DFT results

trigonal CaY3Pt8 (P3m1, #156); r²SCAN; states at Fermi level with spin-orbit coupling: 0.57 per eV per atom; cohesive energy with spin-orbit coupling: 5.69 eV/atom
Sn3Te2Se (C2/c); r²SCAN+rVV10; states at Fermi level with spin-orbit coupling: 0.009 per eV per atom
Ca3Zn4Sn4 (Immm); r²SCAN; states at Fermi level with spin-orbit coupling: 0.16 per eV per atom
tetragonal IrPt (P4/nmm, #129); r²SCAN; states at Fermi level with spin-orbit coupling: 0.97 per eV per atom; cohesive energy with spin-orbit coupling: 5.75 eV/atom
NbFeIrPt (I-4m2); r²SCAN; states at Fermi level with spin-orbit coupling: 0.51 per eV per atom; cohesive energy with spin-orbit coupling: 6.15 eV/atom
orthorhombic NiRh2Pt5 (Fmmm, #69); r²SCAN; states at Fermi level with spin-orbit coupling: 1.14 per eV per atom; cohesive energy with spin-orbit coupling: 5.15 eV/atom
monoclinic La3Y2ScTe6 (C2/m, #12); r²SCAN+rVV10; states at Fermi level with spin-orbit coupling: 0.66 per eV per atom
tetragonal AcRhPbO (P4/nmm, #129); r²SCAN; states at Fermi level with spin-orbit coupling: 0.16 per eV per atom
TaNbPd2 (P4/mmm); r²SCAN; states at Fermi level with spin-orbit coupling: 0.75 per eV per atom
EuPt2H6 (P4/mmm); r²SCAN; states at Fermi level with spin-orbit coupling: 0.34 per eV per atom
monoclinic Ca2PtGe (P2_1/m, #11); r²SCAN; states at Fermi level with spin-orbit coupling: 0.33 per eV per atom
tetragonal DyIr2Si2 (I4/mmm, #139); r²SCAN; states at Fermi level with spin-orbit coupling: 0.37 per eV per atom
monoclinic Rb3AcF7 (Cm, #8); r²SCAN; states at Fermi level with spin-orbit coupling: 0.72 per eV per atom
hexagonal Gd3Mg3PtGe2 (P-62m, #189); r²SCAN; states at Fermi level with spin-orbit coupling: 0.41 per eV per atom
BaMgBi2 (I4/mmm); r²SCAN+rVV10; states at Fermi level with spin-orbit coupling: 0.14 per eV per atom
cubic Hf6PtBi (Pm-3, #200); r²SCAN; states at Fermi level with spin-orbit coupling: 0.65 per eV per atom
orthorhombic La2Zn5Pb (Cmcm, #63); r²SCAN; states at Fermi level with spin-orbit coupling: 0.47 per eV per atom
tetragonal Nb4BBi2 (I4/m, #87); r²SCAN; states at Fermi level with spin-orbit coupling: 0.33 per eV per atom
CaPtInSn (Amm2); r²SCAN; states at Fermi level with spin-orbit coupling: 0.31 per eV per atom
tetragonal Hf2CoSi2 (P4/mbm, #127); r²SCAN; states at Fermi level with spin-orbit coupling: 0.10 per eV per atom; cohesive energy with spin-orbit coupling: 5.94 eV/atom
FeNiAu (Imm2); r²SCAN; states at Fermi level with spin-orbit coupling: 0.52 per eV per atom
Ta3InB2 (P63/mmc); r²SCAN; states at Fermi level with spin-orbit coupling: 0.28 per eV per atom
orthorhombic V12IrPt3 (Pmmm, #47); r²SCAN; states at Fermi level with spin-orbit coupling: 1.07 per eV per atom; cohesive energy with spin-orbit coupling: 5.36 eV/atom
HfMnSi (Pnma); r²SCAN; states at Fermi level with spin-orbit coupling: 0.25 per eV per atom; cohesive energy with spin-orbit coupling: 5.36 eV/atom